crystal; space group; functional; result
monoclinic Al₈Fe₃; #15; r²SCAN; "44 component of the elastic stiffness tensor in Voigt notation 98.2 GPa; 55 component of the elastic stiffness tensor in Voigt notation 77.6 GPa; 66 component of the elastic stiffness tensor in Voigt notation 93.7 GPa; 15 component of the elastic stiffness tensor in Voigt notation -0.5 GPa; 25 component of the elastic stiffness tensor in Voigt notation 1.5 GPa; 35 component of the elastic stiffness tensor in Voigt notation 0.5 GPa"
monoclinic InFe₄Y₄; #12; r²SCAN; 46 component of the elastic stiffness tensor in Voigt notation -2.9 GPa
ferroselite (FeSe₂); -; r²SCAN; "44 component of the elastic stiffness tensor in Voigt notation 78.8 GPa; 55 component of the elastic stiffness tensor in Voigt notation 110 GPa; 66 component of the elastic stiffness tensor in Voigt notation 117 GPa"
monoclinic Bi₄Ca₃Ba₂; #14; r2SCAN+rVV10; 46 component of the elastic stiffness tensor in Voigt notation 0.5 GPa
orthorhombic Cd₂MgS₃; #36; r²SCAN; "44 component of the elastic stiffness tensor in Voigt notation 16.1 GPa; 55 component of the elastic stiffness tensor in Voigt notation 16.0 GPa; 66 component of the elastic stiffness tensor in Voigt notation 17.5 GPa"
La2Mo2O7; I41/a; r2SCAN+U; "11 component of the elastic stiffness tensor in Voigt notation 292 GPa; 12 component of the elastic stiffness tensor in Voigt notation 126 GPa; 13 component of the elastic stiffness tensor in Voigt notation 133 GPa; 33 component of the elastic stiffness tensor in Voigt notation 276 GPa; 44 component of the elastic stiffness tensor in Voigt notation 85.9 GPa; 66 component of the elastic stiffness tensor in Voigt notation 75.8 GPa"
monoclinic Bi₄Mg₂Ba₃; #12; r2SCAN+rVV10; 46 component of the elastic stiffness tensor in Voigt notation 4.1 GPa
orthorhombic NiY₂Si₃; #69; r²SCAN; "11 component of the elastic stiffness tensor in Voigt notation 260 GPa; 12 component of the elastic stiffness tensor in Voigt notation 48.3 GPa; 13 component of the elastic stiffness tensor in Voigt notation 75.5 GPa; 22 component of the elastic stiffness tensor in Voigt notation 169 GPa; 23 component of the elastic stiffness tensor in Voigt notation 47.3 GPa; 33 component of the elastic stiffness tensor in Voigt notation 263 GPa"
cubic Ga₁₂CrDy₄; #229; r²SCAN; "11 component of the elastic stiffness tensor in Voigt notation 145 GPa; 12 component of the elastic stiffness tensor in Voigt notation 48.9 GPa; 44 component of the elastic stiffness tensor in Voigt notation 52.8 GPa"
rhombohedral Sc₈Ge₃Te₄Se; #166; r²SCAN; "11 component of the elastic stiffness tensor in Voigt notation 136 GPa; 12 component of the elastic stiffness tensor in Voigt notation 37.6 GPa; 13 component of the elastic stiffness tensor in Voigt notation 47.5 GPa; 33 component of the elastic stiffness tensor in Voigt notation 124 GPa; 44 component of the elastic stiffness tensor in Voigt notation 56.9 GPa; 14 component of the elastic stiffness tensor in Voigt notation -14.3 GPa"
triclinic C₉H₉NO₄; #2; r2SCAN+rVV10; "24 component of the elastic stiffness tensor in Voigt notation -1.3 GPa; 25 component of the elastic stiffness tensor in Voigt notation -2.6 GPa; 26 component of the elastic stiffness tensor in Voigt notation 4.7 GPa; 34 component of the elastic stiffness tensor in Voigt notation -2.1 GPa; 35 component of the elastic stiffness tensor in Voigt notation 1.9 GPa; 36 component of the elastic stiffness tensor in Voigt notation -0.8 GPa"
rhombohedral IrInMg₂O₆; #146; r²SCAN; "11 component of the elastic stiffness tensor in Voigt notation 283 GPa; 12 component of the elastic stiffness tensor in Voigt notation 128 GPa; 13 component of the elastic stiffness tensor in Voigt notation 117 GPa; 33 component of the elastic stiffness tensor in Voigt notation 251 GPa; 44 component of the elastic stiffness tensor in Voigt notation 79.6 GPa; 14 component of the elastic stiffness tensor in Voigt notation 4.9 GPa"
tetragonal RuFeTaTi; #99; r²SCAN; "11 component of the elastic stiffness tensor in Voigt notation 382 GPa; 12 component of the elastic stiffness tensor in Voigt notation 126 GPa; 13 component of the elastic stiffness tensor in Voigt notation 135 GPa; 33 component of the elastic stiffness tensor in Voigt notation 339 GPa; 44 component of the elastic stiffness tensor in Voigt notation 83.6 GPa; 66 component of the elastic stiffness tensor in Voigt notation 89.2 GPa"
tetragonal PrSi₂; #141; r²SCAN; "11 component of the elastic stiffness tensor in Voigt notation 122 GPa; 12 component of the elastic stiffness tensor in Voigt notation 43.5 GPa; 13 component of the elastic stiffness tensor in Voigt notation 75.4 GPa; 33 component of the elastic stiffness tensor in Voigt notation 144 GPa; 44 component of the elastic stiffness tensor in Voigt notation 37.3 GPa; 66 component of the elastic stiffness tensor in Voigt notation 33.9 GPa"
hexagonal Zn₂Pd₃Y; #194; r²SCAN; "11 component of the elastic stiffness tensor in Voigt notation 189 GPa; 12 component of the elastic stiffness tensor in Voigt notation 115 GPa; 13 component of the elastic stiffness tensor in Voigt notation 88.5 GPa; 33 component of the elastic stiffness tensor in Voigt notation 147 GPa; 44 component of the elastic stiffness tensor in Voigt notation 31.1 GPa"
cubic InNbRu₂; #225; r²SCAN; "11 component of the elastic stiffness tensor in Voigt notation 370 GPa; 12 component of the elastic stiffness tensor in Voigt notation 160 GPa; 44 component of the elastic stiffness tensor in Voigt notation 116 GPa"
hexagonal In₃AuIr₂Y₃; #189; r²SCAN; "11 component of the elastic stiffness tensor in Voigt notation 144 GPa; 12 component of the elastic stiffness tensor in Voigt notation 96.1 GPa; 13 component of the elastic stiffness tensor in Voigt notation 95.2 GPa; 33 component of the elastic stiffness tensor in Voigt notation 124 GPa; 44 component of the elastic stiffness tensor in Voigt notation 56.5 GPa"
Cu2Mn(PO4)2; P1; r2SCAN+U; "24 component of the elastic stiffness tensor in Voigt notation 10.4 GPa; 25 component of the elastic stiffness tensor in Voigt notation 13.0 GPa; 26 component of the elastic stiffness tensor in Voigt notation -28.4 GPa; 34 component of the elastic stiffness tensor in Voigt notation 21.9 GPa; 35 component of the elastic stiffness tensor in Voigt notation 22.2 GPa; 36 component of the elastic stiffness tensor in Voigt notation -7.9 GPa"
tetragonal AlInLi₂Te₄; #82; r2SCAN+rVV10; 16 component of the elastic stiffness tensor in Voigt notation -0.5 GPa
Y5Cu2Al; I4/mcm; r²SCAN; "11 component of the elastic stiffness tensor in Voigt notation 71.6 GPa; 12 component of the elastic stiffness tensor in Voigt notation 57.4 GPa; 13 component of the elastic stiffness tensor in Voigt notation 46.3 GPa; 33 component of the elastic stiffness tensor in Voigt notation 70.0 GPa; 44 component of the elastic stiffness tensor in Voigt notation 18.9 GPa; 66 component of the elastic stiffness tensor in Voigt notation 17.6 GPa"
tetragonal InCu₂Tm₂; #127; r²SCAN; "11 component of the elastic stiffness tensor in Voigt notation 132 GPa; 12 component of the elastic stiffness tensor in Voigt notation 60.0 GPa; 13 component of the elastic stiffness tensor in Voigt notation 64.1 GPa; 33 component of the elastic stiffness tensor in Voigt notation 111 GPa; 44 component of the elastic stiffness tensor in Voigt notation 51.3 GPa; 66 component of the elastic stiffness tensor in Voigt notation 37.5 GPa"
tetragonal Ir₉CrW₂; #123; r²SCAN; "11 component of the elastic stiffness tensor in Voigt notation 582 GPa; 12 component of the elastic stiffness tensor in Voigt notation 222 GPa; 13 component of the elastic stiffness tensor in Voigt notation 224 GPa; 33 component of the elastic stiffness tensor in Voigt notation 574 GPa; 44 component of the elastic stiffness tensor in Voigt notation 259 GPa; 66 component of the elastic stiffness tensor in Voigt notation 279 GPa"
monoclinic Ca₄SrP₈; #12; r²SCAN; 46 component of the elastic stiffness tensor in Voigt notation 8.8 GPa
Ca2Ag2Au3; C2/m; r²SCAN; 46 component of the elastic stiffness tensor in Voigt notation 0.2 GPa